Calculated properties

compound; theory; remark; Allen–Feldman (AF) thermal conductivity at T = 300 K [W m⁻¹ K⁻¹]; thermal diffusivity a (T = 300 K) [mm²/s]
Bi0.61Al0.32Ta0.07O1.57 glass; r2SCAN+rVV10; "a learned potential made the glass; this method failed its lab check; its conductivities tend to be low"; 0.550; 0.266
Se-Ge-P glass (20 at.% Ge and 10 at.% P, balance Se); r2SCAN+rVV10; "a learned potential made the glass; this method failed its lab check; its conductivities tend to be low"; 0.144; 0.112